Calculations on LiTlCu2O4 (space group P4_2/mmc, no. 131) with r2SCAN yield a unit cell volume (16 atoms) of 174.6 Å³ and a volume per atom of 10.91 Å³.
Calculations on AgInSn (space group F-43m, no. 216) with r2SCAN yield a unit cell volume of 295.6 Å³ and a number of atoms in the cell of 12.
With revTPSS, we obtain for BiTaO4 (space group Pnna, no. 52) a unit cell volume of 333.6 Å³ and a number of formula units Z of 4.
Calculations on YSc2GaN4 (space group R3m, no. 160) with PBE yield a unit cell volume (hexagonal axes, 24 atoms) of 284.2 Å³.
With r2SCAN, we obtain for TaNbIr2Sn2 (space group Pm) a unit cell volume (24 atoms) of 476.2 Å³.
With r2SCAN, we obtain for Rb3BS3 (space group P21/c) a unit cell volume of 845.9 Å³ and a number of atoms in the cell of 28.
With HSE06, we obtain for InGa3N3As (space group Cm, no. 8) a unit cell volume of 239.2 Å³, a number of atoms in the cell of 16 and a volume per atom of 14.95 Å³.
Calculations on pyrite-type MgSe2 (space group Pa-3, no. 205) with LDA yield a unit cell volume (12 atoms) of 256.5 Å³.
With r2SCAN, we obtain for Li7Ni2 (space group P-31m, no. 162) a unit cell volume of 129.1 Å³ and a number of formula units Z of 1.
Calculations on zinc-blende InSb with PET-OMat-S (machine-learned potential) yield a unit cell volume (8 atoms) of 291.8 Å³.
Calculations on K2SCl4 (space group I4/mmm, no. 139) with LAK yield a unit cell volume of 396.4 Å³ and a number of formula units Z of 2.
With r2SCAN+D3(BJ), we obtain for ScZn3GaS6 (space group R3m, no. 160) a unit cell volume (hexagonal axes) of 658.3 Å³ and a number of atoms in the cell of 33.